[r2SCAN meta-GGA] rhombohedral Sc8CP3Te4 in #166: Sc 3d orbital occupancy per atom = 1.8, C 2p orbital occupancy per atom = 3.6, centre of gravity of the occupied C 2p states with respect to the Fermi energy = -2.50 eV, P 3p orbital occupancy per atom = 4.1, centre of gravity of the occupied P 3p states with respect to the Fermi energy = -3.42 eV, Te 5s orbital occupancy per atom = 1.7